Compound; Symmetry; Method; dc resistivity ρ at T = 600 K (DMFT) [uOhm cm]; Paramagnetic-state thermoelectric power at 600 K from dynamical mean-field theory [μV K⁻¹]
Fe₅Co₆Ge; Immm; r2SCAN+DMFT at 600 K with a fixed double counting, paramagnetic, with an assumed rate for phonons; 128.3; -15